As2SeS2 [P21/c], holes
functional: HSE06+SOC
S at carrier concentration 1e+18 cm⁻³ and T = 900 K: 720 μV/K
S at carrier concentration 1e+19 cm⁻³ and T = 900 K: 521 μV/K
S at carrier concentration 1e+20 cm⁻³ and T = 900 K: 325 μV/K
S at carrier concentration 1e+21 cm⁻³ and T = 900 K: 143 μV/K

monoclinic GdBaCl₅ [C2/c]
functional: r2SCAN+rVV10
compression modulus: 45 GPa